First-principles data

NbHf$_3$C$_2$N$_2$ [Pmm2] by PBEsol+DMFT => linear specific heat coefficient γ 5.040 mJ/(mol K²)
Zn$_3$NiY [P2$_1$/m], (010) surface, 6.0 Å slab by PBEsol+DMFT => linear specific heat coefficient γ 5.870 mJ/(mol K²)
Co4Pt5Cu [P4/mmm], +3% biaxial strain in the (001) plane by PBEsol+DMFT => linear specific heat coefficient γ 214.1 mJ/(mol K²)
β-Cr$_2$N [P-31m] by PBEsol+DMFT => linear specific heat coefficient γ 12.195 mJ/(mol K²)
Co [Fm-3m], -3% [001] uniaxial strain, lateral dimensions fixed by PBEsol+DMFT => linear specific heat coefficient γ 10.55 mJ/(mol K²); vs expt.: unstrained Co (P63/mmc): Sommerfeld coefficient 4.73 mJ/(mol K²) (low-temperature specific heat)
Zn$_4$MoZr [F-43m] by PBEsol+DMFT => linear specific heat coefficient γ 6.018 mJ/(mol K²)
FeAlGe [I4mm] by PBEsol+DMFT => linear specific heat coefficient γ 25.446 mJ/(mol K²)
Fe$_5$Si [P-62m], (0001) biaxial strain, ε = +1% by PBEsol+DMFT => linear specific heat coefficient γ 56.988 mJ/(mol K²)
Al$_4$RhW$_3$ [Cmmm] by PBEsol+DMFT => linear specific heat coefficient γ 9.880 mJ/(mol K²)
W$_5$VTa$_4$ [P4/mmm] by PBEsol+DMFT => linear specific heat coefficient γ 19.16 mJ/(mol K²)
CuNi [C2/m] by PBEsol+DMFT => linear specific heat coefficient γ 8.772 mJ/(mol K²)
CoV [Pm-3m], +1% uniaxial strain along [110], other dimensions held by PBEsol+DMFT => linear specific heat coefficient γ 26.02 mJ/(mol K²)